First-principles data

formula	space group	functional	distance between the nearest gadolinium and fluorine atoms [Å]	distance between the nearest potassium and fluorine atoms [Å]
KGdF4	Pnma	DFT-r2SCAN	2.24	2.58